Computed values

formula & space group & case & experiment & theory & remark & result \\
\hline
CdSnSe & Cmme & - & - & HSE06 & doubtful: it includes the strain energy of another functional's geometry & enthalpy of formation -0.2 eV/atom \\
BaGa(BO3)F2 & P63/m & free holes & - & HSE06 with spin–orbit coupling & - & highest power factor normalised by the relaxation time at 300 K 23 ×10¹⁰ W/(m K² s); highest power factor normalised by the relaxation time at 600 K 30 ×10¹⁰ W/(m K² s); highest power factor normalised by the relaxation time at 900 K 30 ×10¹⁰ W/(m K² s) \\
PaMo5O16 & P2 & - & - & r²SCAN+U & - & average electron effective mass 2.70 mₑ \\
Fe4Rh5Cu & P4/mmm & - & - & r2SCAN & - & EFG tensor eigenvalue V_zz for Cu 1.29 ×10²¹ V/m²; η_Q(Cu) 0.00; magnitude of e²qQ/h at the Cu site 6.88 MHz; frequency of the uppermost Cu NQR line 3.44 MHz \\
CdIn2SiAs4 & I-42m & - & - & r²SCAN with spin–orbit coupling & The undoped crystal's own electrons and holes change the coefficient by 10 μV/K or more up to 10¹⁹ per cm³ at 900 K, and the second set's often at heavier doping and lower temperature too. Those values hang on the gap, and on giving electrons and holes the same relaxation time. r2SCAN usually makes a gap too narrow. HSE06 gives these bands a gap of 0.94 eV & σ_a/τ (undoped, 600 K) 0.0099 ×10¹⁸ per Ω m s; σ_a/τ (undoped, 900 K) 0.13 ×10¹⁸ per Ω m s; c-axis electrical conductivity per relaxation time σ/τ of the undoped material at 600 K 0.0097 ×10¹⁸ per Ω m s; c-axis electrical conductivity per relaxation time σ/τ of the undoped material at 900 K 0.13 ×10¹⁸ per Ω m s \\
TiRhAl & P-62m & - & - & r2SCAN & - & interband ε_2 at 0.5 eV 28; interband ε_2 at 0.75 eV 38; interband ε_2 at 1 eV 42; interband ε_2 at 1.25 eV 35; interband ε_2 at 1.5 eV 36; interband ε_2 at 2 eV 26 \\
Ga0.489In0.511Sb & F-43m & random alloy & - & r²SCAN+rVV10 & - & ⟨d_NN(Ga–Sb)⟩ 2.67 Å; ⟨d_NN(In–Sb)⟩ 2.81 Å \\
KLuCr2O8 & P-3m1 & - & - & r2SCAN & - & electron density-of-states effective mass 4.3 mₑ; CB effective density of states at 300 K 2.3e+20 per cm³; energy separation to the next conduction band 0.00 eV; m_h* 4.8 mₑ; valence band DOS mass 6.7 mₑ; 300 K effective density of valence-band states N_V 4.4e+20 per cm³ \\
SrScRh2 & P4/mmm & - & - & r2SCAN & - & Drude plasma energy ħΩ_p 5.36 eV; root mean square (RMS) electron velocity on the Fermi surface 6.95 ×10⁵ m/s; resistivity–mean free path product (ρλ) 12.7 ×10⁻¹⁶ Ω m²; plasma frequency along the direction where it is lowest 4.24 eV; plasma frequency along the direction where it is highest 5.83 eV; ρλ along the most favorable axis 11.7 ×10⁻¹⁶ Ω m² \\
CeSeCl & P4/nmm & - & - & PBEsol+SOC & doubtful: differences from other cells or methods may come from unequal k-meshes, smearings or other settings & density of states within about 0.4 eV of the Fermi energy 2.368 states/eV per atom; maximum atom-resolved spin moment 0.853 μB; maximum on-site orbital magnetic moment (absolute value) 0.974 μB \\
Ag2CdSnSe2S2 & C2 & (001) slab & - & r²SCAN+rVV10 & - & molecular adsorption energy of H2S with the functional used -0.85 eV \\
MgGeAs2 & I-42d & free holes & - & HSE06 with spin–orbit coupling & - & thermoelectric power at 300 K and a carrier density of 1e+18 cm⁻³ 364 μV/K; thermoelectric power at 300 K and a carrier density of 1e+19 cm⁻³ 196 μV/K; thermoelectric power at 300 K and a carrier density of 1e+20 cm⁻³ 105 μV/K; thermoelectric power at 300 K and a carrier density of 1e+21 cm⁻³ 42 μV/K \\
NaICl4 & C2/c & - & - & r²SCAN+rVV10 & - & energy above the hull (EAH) 21 meV/atom; atomization energy per atom 2.24 eV/atom; crystallographic density D_x 2.73 g/cm3; heat of formation with spin-orbit effects included -0.933 eV/atom \\
Mn5Sb(PO4)6 & P1 & - & - & r²SCAN+U & - & effective mass of electrons at an angle of 7° to [10−1] 1.7 mₑ; effective mass of electrons at an angle of 8° to [101] 3.3 mₑ; m_e* (⊥ ac) 23 mₑ \\
Hf3Fe4Al & R-3m & - & - & LDA & - & density of states within about 0.2 eV of the Fermi energy 0.966 states/eV per atom \\
NaSi2N3 & Cmc21 & - & - & AFQMC on cohesion (against r²SCAN) & - & ΔE_coh (AFQMC − DFT) 0.06 eV/atom \\
T-La2CuO4 & I4/mmm & - & La2CuO4 (orthorhombic, Cmce): bulk modulus = 150 GPa (powder, energy-dispersive synchrotron X-ray diffraction) & r2SCAN & - & slope of ω(P) for the highest-energy phonon 8.5 cm-1/GPa; Grüneisen parameter γ_i of the highest-wavenumber mode 1.97; γ_min for phonon modes with ω ≥ 50 cm-1 0.94; bulk modulus 161 GPa \\
Mn2CrGeS6 & R3 & +3% uniaxial strain along [0001] & - & PBEsol & - & density of states within about 0.2 eV of the Fermi energy 0.514 states/eV per atom; spin polarization near E_F -67.80 %; maximum atom-resolved spin moment 2.393 μB; strain energy 4.869 meV/atom; σ_uniaxial (tensile > 0) 3.327 GPa \\
Ba4Sb2N & I4/mmm & 121Sb Mössbauer spectroscopy & - & r²SCAN+rVV10 & - & Sb isomer shift relative to InSb 1.08 mm/s; Sb quadrupole coupling constant 2.14 mm/s; EFG tensor eigenvalue V_zz for Sb -4.87 ×10²¹ V/m²; η_Q(Sb) 0.00 \\
Ga2InPAs2 & Imm2 & - & - & evGW0@PBEsol & - & theoretical lowest direct bandgap 1.292 eV \\
La2NiRh & Amm2 & - & - & r2SCAN & - & worst-axis resistivity scaling figure of merit ρ_0 × λ 21.5 ×10⁻¹⁶ Ω m² \\
Cd3ZnCl8 & R-3m & - & - & r²SCAN+rVV10 & - & average QTAIM atomic volume of Cd 15.7 Å^3; average QTAIM atomic volume of Zn 10.5 Å^3; average QTAIM atomic volume of Cl 28.3 Å^3 \\
FeSi-type OsSi & - & - & - & HSE06 with spin–orbit coupling & - & intrinsic electrical conductivity divided by the relaxation time at 600 K 0.0093 ×10¹⁸ per Ω m s; intrinsic electrical conductivity divided by the relaxation time at 900 K 0.19 ×10¹⁸ per Ω m s \\
Sc2VFe3 & P63/mmc & - & - & r2SCAN & - & EFG tensor eigenvalue V_zz for Sc -0.61 ×10²¹ V/m²; η_Q(Sc) 0.00; magnitude of e²qQ/h at the Sc site 3.24 MHz; frequency of the uppermost Sc NQR line 0.695 MHz; EFG tensor eigenvalue V_zz for V -5.60 ×10²¹ V/m²; η_Q(V) 0.00 \\
YAlGeO5 & Pbam & - & - & PBEsol & - & volume per atom 11 Å³/atom \\
AgMg2GaS4 & I-42m & neutral gallium vacancy, Ga-rich & - & r2SCAN & - & defect formation energy (no ionic relaxation) 6.27 eV; Δμ_tot 1 μB \\
Ba3AlHO4 & Pnma & - & - & r2SCAN & - & closest Al–O contact distance 1.76 Å; closest Ba–O contact distance 2.63 Å; closest Ba–H contact distance 2.83 Å \\
Cd4ZnSe5 & R3m & fluorine on the selenium site, site 3a at 0 0 0.65, in the growth that favours it most & - & r²SCAN+rVV10 with HSE06 band edges & further charges may be stable & formation energy for E_F in the middle of the band gap 0.70 eV \\
In2Se3S2 & Cm & - & - & PBEsol & doubtful & hole effective mass (harmonic mean over directions) 0.649 mₑ \\
Ag2InAlTe4 & I-4 & fluorine on the tellurium site & - & HSE06 & further charges may be stable & (+/-) defect level above the top of the valence band 0.81 eV; (+/-) defect level below the bottom of the conduction band 0.71 eV \\
In7S10 & R32 & (11-20) slab, outermost layer 2 S, subsurface 2 In, from the bulk band edges & - & HSE06 & - & VBM depth below vacuum 7.3 eV \\
Sr2Rh3Ir & R-3m & - & - & r2SCAN & - & magnetisation μ_0M 0.088 T; spin polarization of the density of states at the Fermi level -19 % \\